Simulation summary

compound & space group & theory & result \\
\hline
TiIr5Ga4 & P4/mmm & r²SCAN & cell volume V (Z = 1) 141.2 Å³ \\
MgScPdNi & F-43m & LDA & cell volume V 239.3 Å³; number of atoms in the cell 16; volume per atom 14.96 Å³ \\
NiAs-type MgSe & P63/mmc & GGA-PBE & volume of the conventional unit cell 83.70 Å³; number of atoms in the cell 4 \\
sodium bismuth molybdenum oxide (Na5BiMo4O16) & I41/a & r²SCAN & volume of the conventional unit cell 1505 Å³; number of formula units Z 4; volume per atom 14.47 Å³ \\
bismuth telluride (BiTe) & F-43m & r²SCAN & conventional cell volume (8 atoms) 370.8 Å³ \\
Ti-Ta-Fe compound TiTaFe2 & P4/mmm & r²SCAN & conventional cell volume (Z = 1) 55.16 Å³; volume per atom 13.79 Å³ \\
manganese titanium telluride (MnTiTe2) & P-3m1 & r2SCAN+rVV10 & conventional cell volume 196.7 Å³; number of atoms in the cell 8 \\
Mg2SeS & R-3m & HSEsol & unit cell volume (hexagonal axes, 12 atoms) 223.0 Å³ \\
barium radium fluoride (BaRa3F8) & Pm-3m & GGA-PBEsol & unit cell volume (Z = 1) 247.9 Å³ \\
CsCl-type CdTm & Pm-3m & r2SCAN+D3 & cell volume (Z = 1) 48.40 Å³ \\
Ti3K5ON5 & Ima2 & r²SCAN & unit-cell volume 1054 Å³; number of atoms in the cell 56 \\
barium titanium tin oxide (Ba2TiSnO6) & Pmm2 & MACE-MPA-0 (machine-learned potential) & cell volume (10 atoms) 140.0 Å³ \\
PrCoB & P4/nmm & r2SCAN+rVV10 & volume of the conventional unit cell (Z = 2) 103.3 Å³; volume per atom 17.21 Å³ \\
Hf3RuGa2 & P4/mmm & GGA-PBEsol & unit-cell volume 104.2 Å³; number of atoms in the cell 6 \\
Sr3Li4Si2N6 & C2/m & r2SCAN+rVV10 & volume of the conventional unit cell (Z = 2) 362.1 Å³ \\
Na2GeBr3Cl & Amm2 & r²SCAN & unit cell volume (14 atoms) 400.7 Å³ \\